Computed values

Task: estimate the r²SCAN result for LaTe on 4H-SiC(0001).
Answer: specific interface energy γ<sub>i</sub> 1.91 J/m2

Task: estimate the r²SCAN result for the HfC/6H-SiC(000-1) interface.
Answer: specific interface energy γ<sub>i</sub> 1.66 J/m2

Q: What does r²SCAN give for the RhSi/diamond(001) interface?
A: The specific interface energy γ<sub>i</sub> is 4.13 J/m2.

Task: estimate the r²SCAN result for the PtSi/InAlAs<sub>2</sub>(110) interface.
Answer: specific interface energy γ<sub>i</sub> 0.77 J/m2

Q: What does r²SCAN give for the V<sub>2</sub>Ga<sub>5</sub>/6H-SiC(000-1) interface?
A: The specific interface energy γ<sub>i</sub> is 1.72 J/m2.

Task: estimate the r²SCAN result for Nb3Pb on AlN(0001).
Answer: specific interface energy γ<sub>i</sub> 2.14 J/m2

Task: estimate the r²SCAN result for RhAs on GaN(0001).
Answer: specific interface energy γ<sub>i</sub> 1.16 J/m2

Q: What does r²SCAN give for the Pt<sub>3</sub>Sn/GaN(000-1) interface?
A: The specific interface energy γ<sub>i</sub> is 0.61 J/m2.

Task: estimate the r²SCAN result for the W<sub>5</sub>Si<sub>3</sub>/F-terminated diamond(001) interface.
Answer: specific interface energy γ<sub>i</sub> -2.11 J/m2

Q: What does r²SCAN give for the Pt<sub>5</sub>Ga<sub>3</sub>/diamond(110) interface?
A: The specific interface energy γ<sub>i</sub> is 3.75 J/m2.

Q: What does r²SCAN give for the LaB<sub>6</sub>/ZnS(110) interface?
A: The specific interface energy γ<sub>i</sub> is 0.89 J/m2.

Task: estimate the r²SCAN result for the VSi<sub>2</sub>/ZnO(000-1) interface.
Answer: specific interface energy γ<sub>i</sub> 1.33 J/m2

Q: What does r²SCAN give for the ScAu/AlGaN<sub>2</sub>(0001) interface?
A: The specific interface energy γ<sub>i</sub> is 0.02 J/m2.

Q: What does r²SCAN give for Ti3Cu4 on InAs(001)?
A: The specific interface energy γ<sub>i</sub> is -0.06 J/m2.

Q: What does r²SCAN give for ZrSi2 on AlGaAs2(001)?
A: The specific interface energy γ<sub>i</sub> is 0.0812 J/m2.

Task: estimate the r²SCAN result for the Dy/InAs(001) interface.
Answer: specific interface energy γ<sub>i</sub> -3.32 J/m2

Task: estimate the r²SCAN result for Rh on BP(001).
Answer: specific interface energy γ<sub>i</sub> 0.21 J/m2

Task: estimate the r²SCAN result for Sr on Ge(111).
Answer: specific interface energy γ<sub>i</sub> -2.24 J/m2

Task: estimate the r²SCAN result for the NbSn<sub>2</sub>/GaP(110) interface.
Answer: specific interface energy γ<sub>i</sub> 1.06 J/m2

Task: estimate the r²SCAN result for the FeB<sub>4</sub>/Ga<sub>2</sub>AsP(001) interface.
Answer: specific interface energy γ<sub>i</sub> 1.90 J/m2

Q: What does r²SCAN give for the WSi<sub>2</sub>/Si(001) interface, with O segregation?
A: The specific interface energy γ<sub>i</sub> is 1.11 J/m2.

Task: estimate the r²SCAN result for Zr5Si3 on AlSb(001).
Answer: specific interface energy γ<sub>i</sub> 0.581 J/m2

Q: What does r²SCAN give for the Au<sub>3</sub>Zn/AlGaN<sub>2</sub>(000-1) interface?
A: The specific interface energy γ<sub>i</sub> is 1.36 J/m2.

Q: What does r²SCAN give for the ScCo/Ge(111) interface?
A: The specific interface energy γ<sub>i</sub> is -0.02 J/m2.